DFT results

Crystal	Space group	Theory	Remark	Result
CaWN2	P63/mmc	r2SCAN+rVV10	-	magnetic moment 0.00 μB per formula unit
Hg3Ga	Pm-3m	r2SCAN meta-GGA	-	net magnetic moment 0.00 μB/formula unit
α-BeSO4	-	r2SCAN meta-GGA	-	total spin moment 0.00 μB per formula unit
Zr5Sn3	P63/mcm	r2SCAN+rVV10	-	net magnetic moment 0.00 μB/formula unit
LiAg3O4	P-1	r2SCAN meta-GGA	-	magnetic moment 0.00 μB/formula unit
GdCd4O(BO3)3	Cm	vdW-DF-cx	-	magnetic moment per formula unit 7.00 μB
TiCu3P2	P21/c	r2SCAN+rVV10	-	net magnetic moment 0.00 μB/formula unit
Ti3VFe4Co4Si4	Fm-3m	r2SCAN meta-GGA	the magnetic order is undecided	total magnetic moment per formula unit 0.00 μB